DFT results

β-Ga2O3 (C2/m), Cl on O's site next to interstitial H
functional: HSE06
trap level Et − Ev (2+/0): 4.13 eV
trap depth Ec − Et (2+/0): 0.06 eV

tetragonal HfGa2Al3 (P-4m2, No. 115)
functional: r²SCAN
Hf 5d PDOS at EF (states/eV/Hf atom): 0.49
Ga 4s PDOS at EF (states/eV/Ga atom): 0.050
Ga 4p PDOS at EF (states/eV/Ga atom): 0.22
Al 3p PDOS at EF (states/eV/Al atom): 0.16

orthorhombic CaMgSeS (Amm2, No. 38)
functional: PBEsol
maximum zone-centre vibrational frequency of the computational cell: 347.9 cm-1

orthorhombic Ag2ZnSeBr2 (Cmc2_1, No. 36)
functional: r²SCAN + spin-orbit coupling
Eg (r2SCAN+SOC): 1.56 eV

orthorhombic YZrCoNiAl (Pmm2, No. 25)
functional: PBEsol
formation energy: -0.46 eV per atom

monoclinic K3TlPu2Se6 (C2/m, No. 12)
functional: HSE06
calculated direct gap Eg^dir: 0.61 eV

ZnTiNb2O8 (P2)
functional: r²SCAN
elastic stiffness constant C11: 294 GPa
elastic stiffness constant C12: 132 GPa
elastic stiffness constant C13: 151 GPa
elastic stiffness constant C22: 224 GPa
elastic stiffness constant C23: 105 GPa
elastic stiffness constant C33: 310 GPa

cubic NiMn2S4 (Fd-3m, No. 227)
functional: r²SCAN
magnetic moment per atom: 0.86 μB/atom

orthorhombic CuGeAsS (Pca2_1, No. 29)
functional: r²SCAN+rVV10
formation energy: -0.24 eV per atom

orthorhombic Na2LaGe4 (Immm, No. 71)
functional: r²SCAN
mean atomic volume: 24.1 Å^3/atom

GdInSe2 (R-3m)
functional: r²SCAN+rVV10
ΔE_hull: 53 meV/atom
cohesive energy Ec: 4.55 eV per atom
theoretical density: 6.25 g/cm3

Hf(0001) on LaScO3(001)
functional: r²SCAN+rVV10
remark: this method failed a lab check: a work of adhesion's change between two substrates
ideal work of separation: 2.30 J m-2
Wad (capped at 2γ_metal): 2.30 J m-2
contact angle: 87 degrees

tetragonal CaRh4B4 (P4_2/n, No. 86)
functional: r²SCAN
principal component of the electric field gradient at the boron site: 1.40 ×10²¹ V/m²
electric field gradient asymmetry η at the boron nucleus: 0.57
B quadrupolar coupling magnitude: 1.37 MHz
highest ν_NQR(B): 0.723 MHz

tetragonal SrRhCuSb2 (P4/nmm, No. 129)
functional: r²SCAN
ωp: 4.33 eV
Fermi-surface rms average of vF: 6.03 ×10⁵ m/s
resistivity–mean free path product (ρλ): 17.4 ×10⁻¹⁶ Ω m²
smallest principal plasma frequency: 2.73 eV
ωp,max: 4.94 eV
ρλ product along the best axis: 13.7 ×10⁻¹⁶ Ω m²

cubic CuCoCr4S8 (F-43m, No. 216)
functional: HSE06
calculated energy band gap: 0.00 eV

orthorhombic CoSi (Pnma, No. 62), +1% uniaxial strain along [010]
functional: SevenNet-0 (machine-learned potential)
lowest zone-center optical phonon frequency (negative if imaginary): 124.0 cm-1

cubic SrMg5 (F-43m, No. 216)
functional: LDA
lowest zone-center optical phonon frequency (negative if imaginary): 103.8 cm-1

Ca5GeBr12 (C2/m)
functional: r²SCAN+rVV10
average Bader charge of Ca: 1.56 e
average Bader charge of Ge: 1.01 e
average Bader charge of Br: -0.73 e

rhombohedral Ba3SrZn2W2O12 (R3m, No. 160), substitutional N impurity at the O site, site 9b at 0.17 0.83 0.08, in the growth that favours it most
functional: r²SCAN with HSE06 band edges
formation energy for EF in the middle of the band gap: 2.05 eV

monoclinic Sn2GeS4 (P2_1/m, No. 11)
functional: r²SCAN+rVV10
m* of holes at 17° from the normal to (001): 0.41 m0
hole effective mass at 17° from the a axis: 0.52 m0
hole effective mass along the b axis: 1.5 m0

monoclinic ScGaAl2O6 (C2/c, No. 15), positive charge carriers (holes)
functional: HSE06 + spin-orbit coupling
(S²σ/τ)_max at T = 300 K: 16 ×10¹⁰ W/(m K² s)
(S²σ/τ)_max at T = 600 K: 31 ×10¹⁰ W/(m K² s)
(S²σ/τ)_max at T = 900 K: 34 ×10¹⁰ W/(m K² s)

MgVRuRh (F-43m)
functional: r²SCAN
reflectance (λ = 450 nm): 65 %
reflectance (λ = 550 nm): 63 %
reflectance (λ = 633 nm): 66 %
reflectance (λ = 650 nm): 66 %

HfTi2Ir2In3 (Amm2)
functional: r²SCAN
incompressibility: 147 GPa

tetragonal Ba2AgZn3Ge4 (P-4m2, No. 115)
functional: r²SCAN
dip position in the reflection spectrum: 680 nm
reflectivity at the bottom of the spectral dip: 43 %